DFT results

HSE06+D3 run on Sn2SSe3 (P-1, no. 2), 2D form, 2 layers finished: cleaving energy = 0.21 J m⁻²
HSE06+D3 run on PbFCl-type BiOBr, 2D form, 1 layer finished: cleaving energy = 0.22 J m⁻²
rVV10 run on RhTeCl (C2/m, no. 12), 2D form, 3 layers finished: cleaving energy = 0.45 J m⁻²
r2SCAN+D3(BJ) run on ZrPt2Se4Te2 (Cm, no. 8), 2D form, 2 layers finished: cleaving energy = 0.44 J m⁻²
rVV10 run on SnGeTe3 (P-31m, no. 162), 2D form, 1 layer finished: cleaving energy = 0.44 J m⁻²
PET-MAD-S 1.6+D3(BJ) (machine-learned potential) run on ZrSn2S2Se4 (Cm, no. 8), 2D form, 2 layers finished: cleaving energy = 0.33 J m⁻²
r2SCAN+D3(BJ) run on W3MoS8 (Pm, no. 6), 2D form, 2 layers finished: cleaving energy = 0.48 J m⁻²
rVV10 run on WReS4 (Pmmn), sheet, 2 layers finished: cleaving energy = 0.52 J m⁻²
r2SCAN+D3(BJ) run on SnS2 (R-3m, no. 166), 2D form, 3 layers finished: cleaving energy = 0.30 J m⁻²
SevenNet-0+D3(BJ) (machine-learned potential) run on ZrTeSe4 (P2/m, no. 10), 2D form, 2 layers finished: cleaving energy = 0.34 J m⁻²
rVV10 run on NbSe5 (Cmcm, no. 63), 2D form, 1 layer finished: cleaving energy = 0.35 J m⁻²
PET-OMAD-S+D3(BJ) (machine-learned potential) run on Sb2STe2 (P2/m, no. 10), 2D form, 3 layers finished: cleaving energy = 0.72 J m⁻²
rev-vdW-DF2 run on Sn4Ge4Se5Te3 (Pm, no. 6), 2D form, 2 layers (remark: doubtful: the cells may differ in a second way, such as a distortion that only some of them made, so their differences needn't come from the stated change) finished: cleaving energy = 0.45 J m⁻²
rVV10 run on NpI3 (Cmcm, no. 63), 2D form, 1 layer finished: cleaving energy = 0.31 J m⁻²
rev-vdW-DF2 run on LiO2Cl (P4_2/ncm, no. 138), 2D form, 2 layers finished: cleaving energy = 0.29 J m⁻²
LDA run on ZrSn2S6 (P-31m, no. 162), 2D form, 1 layer finished: cleaving energy = 0.26 J m⁻²
optB88-vdW run on Sr2TeBr2 (R-3m, no. 166), 2D form, 1 layer finished: cleaving energy = 0.22 J m⁻²
LDA run on MgTe (R-3m, no. 166), 2D form, 1 layer finished: cleaving energy = 0.13 J m⁻²
HSE06+D3 run on BaBi2O4 (R-3m, no. 166), 2D form, 3 layers finished: cleaving energy = 0.22 J m⁻²
LDA run on Ag2RhCl6 (R-3, no. 148), 2D form, 1 layer finished: cleaving energy = 0.28 J m⁻²
r2SCAN+D3(BJ)-ATM run on ZrSe2 (R-3m, no. 166), 2D form, 2 layers finished: cleaving energy = 0.26 J m⁻²
r2SCAN+D3(BJ)+SOC run on Bi2Sb2S3Se3 (Pmc2_1, no. 26), 2D form, 1 layer finished: cleaving energy = 0.51 J m⁻²
r2SCAN+rVV10 run on GeSb2Te4 (R3m), sheet, 1 layer (remark: doubtful: two programs disagree under rev-vdW-DF2) finished: cleaving energy = 0.33 J m⁻²
r2SCAN+rVV10 run on GeSbTe3 (R3m, no. 160), 2D form, 1 layer finished: cleaving energy = 0.36 J m⁻²